DFT results

Formula & Symmetry & Case & Method & Remark & Result \\
\hline
delafossite CuYO$_{2}$ & R$\bar{3}$m & Y vacancy (V$_{\mathrm{Y}}$) & r2SCAN with HSE06 band edges & further charges may be stable & number of singly occupied orbitals in the -2 charge state 1; number of singly occupied orbitals in the -3 charge state 0.00 \\
ZnMo$_{2}$O$_{7}$ (zinc molybdenum oxide) & P2$_{1}$ & interstitial H atom (H$_{\mathrm{i}}$) & r2SCAN with HSE06 band edges & - & number of singly occupied orbitals in the +1 charge state 0.00; number of singly occupied orbitals in the 0 charge state 1 \\
c-zirconium(IV) nitride & - & Cr dopant on a Zr site (Cr$_{\mathrm{Zr}}$) & r2SCAN with HSE06 band edges & - & number of singly occupied orbitals in the +1 charge state 1; number of singly occupied orbitals in the 0 charge state 2; number of singly occupied orbitals in the -1 charge state 3 \\
GaGeO3 & P-31m & N on O's site & r2SCAN with HSE06 band edges & further charges may be stable & number of singly occupied orbitals in the 0 charge state 1; number of singly occupied orbitals in the -1 charge state 0.00 \\
BaSb$_{2}$B$_{2}$O$_{7}$ & R32 & La dopant on a Ba site (La$_{\mathrm{Ba}}$) & r2SCAN with HSE06 band edges & further charges may be stable & number of singly occupied orbitals in the +1 charge state 0.00; number of singly occupied orbitals in the 0 charge state 1 \\
α-dibismuth trimolybdenum dodecaoxide & - & C dopant on an O site (C$_{\mathrm{O}}$), Wyckoff 4e, x = 0.38, y = 0.21, z = 0.43 & r2SCAN with HSE06 band edges & - & number of singly occupied orbitals in the +4 charge state 0.00; number of singly occupied orbitals in the +3 charge state 1; number of singly occupied orbitals in the +2 charge state 0.00; number of singly occupied orbitals in the 0 charge state 0.00; number of singly occupied orbitals in the -2 charge state 0.00 \\
defect chalcopyrite zinc gallium selenide & I$\bar{4}$ & Mn dopant on a Zn site (Mn$_{\mathrm{Zn}}$) & r2SCAN with HSE06 band edges & further charges may be stable & number of singly occupied orbitals in the 0 charge state 5 \\
KCuS (potassium copper sulfide) & Pnma & F dopant on a S site (F$_{\mathrm{S}}$) & r2SCAN+rVV10 with HSE06 band edges & - & number of singly occupied orbitals in the +1 charge state 0.00; number of singly occupied orbitals in the 0 charge state 1; number of singly occupied orbitals in the -1 charge state 0.00 \\
double perovskite Ba2MgWO6 & Fm-3m & Ba vacancy & r2SCAN with HSE06 band edges & further charges may be stable & number of singly occupied orbitals in the +2 charge state 0.00; number of singly occupied orbitals in the -1 charge state 1; number of singly occupied orbitals in the -2 charge state 0.00 \\
Sr$_{5}$SeS$_{4}$ & C2/m & N dopant on a Se site (N$_{\mathrm{Se}}$) & r2SCAN+rVV10 with HSE06 band edges & - & number of singly occupied orbitals in the +1 charge state 2; number of singly occupied orbitals in the 0 charge state 1; number of singly occupied orbitals in the -1 charge state 0.00 \\
strontium lanthanum gallate & I4mm & Fe dopant on a Ga site (Fe$_{\mathrm{Ga}}$) & r2SCAN with HSE06 band edges & further charges may be stable & number of singly occupied orbitals in the +2 charge state 3; number of singly occupied orbitals in the 0 charge state 5; number of singly occupied orbitals in the -1 charge state 4 \\
scheelite-type potassium pertechnetate & - & W dopant on a Tc site (W$_{\mathrm{Tc}}$) & r2SCAN with HSE06 band edges & further charges may be stable & number of singly occupied orbitals in the +1 charge state 0.00; number of singly occupied orbitals in the 0 charge state 1; number of singly occupied orbitals in the -1 charge state 0.00 \\